Calculated properties

compound  symmetry  method  tensile strain at the peak stress [%]  ideal tensile strength along c [GPa]
ScMgIn  No. 189  DFT-r2SCAN  28  13.3
La2Al17  R-3m  DFT-r2SCAN  16  9.24